Computed values

Within DFT (LDA), SrSnO2 [Pmmn] is found to have a cell volume (Z = 2) of 156.0 Å³ and a volume per atom of 19.50 Å³.
Within DFT-r2SCAN, VW3B4 [Pmm2] is found to have a cell volume (Z = 1) of 80.08 Å³ and a volume per atom of 10.01 Å³.
NbN [Fm-3m] was studied in PBE0, where its cell volume (Z = 4) equals 84.00 Å³.
NaCa2SbO [P4/mmm] was studied in MACE-MPA-0+D3(BJ) (machine-learned potential), where its cell volume (5 atoms) equals 105.0 Å³.
Pd3Al2 [I4/mmm] was studied in SCAN+rVV10, where its cell volume equals 140.0 Å³ and its number of atoms in the cell equals 10.
Within vdW-DF3-opt2, ZrRuNiAl [F-43m] is found to have a cell volume of 236.8 Å³ and a number of formula units Z of 4.
Within B3LYP, L12 ErPt3 is found to have a cell volume (4 atoms) of 70.84 Å³.
Within DFT-PBEsol, NiAl [Cmcm] is found to have a cell volume (Z = 4) of 97.89 Å³.
Cu16SnSi7O24 [Pm] was studied in B3LYP, where its cell volume equals 661.9 Å³ and its number of formula units Z equals 1.
Hf6Sn2C [Fm-3m] was studied in DFT-r2SCAN, where its cell volume equals 707.8 Å³ and its number of atoms in the cell equals 36.
orthorhombic CaBr2 was studied in DFT-PBEsol, where its cell volume (Z = 2) equals 191.6 Å³ and its volume per atom equals 31.93 Å³.
Within optPBE-vdW, La2Ir3CuAl4 [P-4m2] is found to have a cell volume (10 atoms) of 192.6 Å³ and a volume per atom of 19.26 Å³.
Sc6Sn2O [P-3m1] was studied in DFT-r2SCAN, where its cell volume equals 178.3 Å³, its number of atoms in the cell equals 9 and its volume per atom equals 19.81 Å³.
ordered Hg0.25Zn0.75 [P6_3/mmc] was studied in DFT-r2SCAN, where its cell volume (8 atoms) equals 137.8 Å³.
MoVN2 [P4/mmm] was studied in PET-OMAD-S (machine-learned potential), where its cell volume (Z = 1) equals 36.97 Å³.
Within DFT-PBE, SnGe3HfSiP8 [Pm] is found to have a cell volume of 341.9 Å³ and a number of atoms in the cell of 14.
Within DFT-PBE, chalcopyrite AgAlSe2 is found to have a cell volume of 404.3 Å³ and a number of formula units Z of 4.
Ti3GaB [Pm-3m] was studied in DFT-r2SCAN, where its cell volume (5 atoms) equals 75.85 Å³.
BaPbNb2O6 [P4/mmm] was studied in DFT-PBEsol, where its cell volume (10 atoms) equals 133.1 Å³.
AgPS3 [C2/m] was studied in DFT-r2SCAN, where its cell volume (Z = 4) equals 445.4 Å³.
Within DFT-HSE06, LaScNb2O8 [I-4] is found to have a cell volume (Z = 2) of 298.9 Å³ and a volume per atom of 12.45 Å³.
Within r2SCAN+U, Ca3Co5O10 [P1] is found to have a cell volume of 192.6 Å³ and a number of atoms in the cell of 18.
Sr3V2O8 [R-3m] was studied in DFT-PBEsol, where its cell volume (hexagonal axes) equals 540.0 Å³ and its number of atoms in the cell equals 39.
Within MACE-MPA-0 (machine-learned potential), TiTcCoSn [F-43m] is found to have a cell volume of 239.1 Å³ and a number of atoms in the cell of 16.